DFT results

[PBEsol, harmonic, at constant volume] Li3Sc3Ge2As in P-62m, element: As: PBEsol harmonic phonon heat capacity C_V at 298 K = 197.1 J/(mol K)
[PBEsol, harmonic, at constant volume] Li7Si2 in P-3m1: PBEsol harmonic phonon heat capacity C_V at 298 K = 188.1 J/(mol K)
[PBEsol, harmonic, at constant volume] MoCoMg2O6 in R3: PBEsol harmonic phonon heat capacity C_V at 298 K = 193 J/(mol K)
[PBEsol, harmonic, at constant volume] BaLa2PtO5 in P4/mbm, element: Ba: PBEsol harmonic phonon heat capacity C_V at 298 K = 191.7 J/(mol K)
[PBEsol, harmonic, at constant volume] Zn2CuKS3 in P42/mmc, element: K: PBEsol harmonic phonon heat capacity C_V at 298 K = 162.4 J/(mol K)
[PBEsol, harmonic, at constant volume] CdAu2Sm2 in P4/mbm: PBEsol harmonic phonon heat capacity C_V at 298 K = 123.0 J/(mol K)
[PBEsol, harmonic, at constant volume] LT-PtTiGe, element: Ge: PBEsol harmonic phonon heat capacity C_V at 298 K = 69.3 J/(mol K)
[PBEsol, harmonic, at constant volume] NbBiS2 in P63/mmc, at: M: PBEsol harmonic phonon heat capacity C_V at 298 K = 88.8 J/(mol K)
[PBEsol, harmonic, at constant volume] Pd3Cs2Se5 in R-3m, element: Cs: PBEsol harmonic phonon heat capacity C_V at 298 K = 239 J/(mol K)
[PBEsol, harmonic, at constant volume] LuOCl (lutetium oxychloride) in P4/nmm: PBEsol harmonic phonon heat capacity C_V at 298 K = 64.2 J/(mol K)
[PBEsol, harmonic, at constant volume] Bi4PtPd in P4/mmm: PBEsol harmonic phonon heat capacity C_V at 298 K = 147.0 J/(mol K)
[PBEsol, harmonic, at constant volume] CuBi2CsS4 in Cmcm, element: Cu: PBEsol harmonic phonon heat capacity C_V at 298 K = 190.4 J/(mol K)
[PBEsol, harmonic, at constant volume] BeIr2Si in Fm-3m: PBEsol harmonic phonon heat capacity C_V at 298 K = 87.2 J/(mol K)
[PBEsol, harmonic, at constant volume] AgYSe2 in P-3m1, element: Ag: PBEsol harmonic phonon heat capacity C_V at 298 K = 96.8 J/(mol K)
[PBEsol, harmonic, at constant volume] Al2IrRh in Fm-3m: PBEsol harmonic phonon heat capacity C_V at 298 K = 88.8 J/(mol K)
[PBEsol, harmonic, at constant volume] Au2AcSi2 in I4/mmm, element: Au: PBEsol harmonic phonon heat capacity C_V at 298 K = 117.5 J/(mol K)
[PBEsol, harmonic, at constant volume] Mg4Ca3Si4 in Immm: PBEsol harmonic phonon heat capacity C_V at 298 K = 250 J/(mol K)
[PBEsol, harmonic, at constant volume] BeOsGe in I4mm, element: Ge: PBEsol harmonic phonon heat capacity C_V at 298 K = 63.9 J/(mol K)
[PBEsol, harmonic, at constant volume] Mg2LaSi2 in I4/mmm, element: La: PBEsol harmonic phonon heat capacity C_V at 298 K = 113.5 J/(mol K)
[PBEsol, harmonic, at constant volume] SrRa2F6 in Immm: PBEsol harmonic phonon heat capacity C_V at 298 K = 209.7 J/(mol K)
[PBEsol, harmonic, at constant volume] SrAgAs in P63/mmc, element: Sr: PBEsol harmonic phonon heat capacity C_V at 298 K = 72.6 J/(mol K)
[PBEsol, harmonic, at constant volume] Co2P (dicobalt phosphide) in Fm-3m: PBEsol harmonic phonon heat capacity C_V at 298 K = 63.0 J/(mol K) [expt.: Co2P (Pnma): heat capacity 64.8 J/(mol K) (298 K)]
[PBEsol, harmonic, at constant volume] PbF2 in Fm-3m: PBEsol harmonic phonon heat capacity C_V at 298 K = 70.8 J/(mol K) [expt.: heat capacity 74.28 J/(mol K) (fluorite, 300 K)]
[PBEsol, harmonic, at constant volume] MoTiHfB2 in Amm2: PBEsol harmonic phonon heat capacity C_V at 298 K = 97.0 J/(mol K)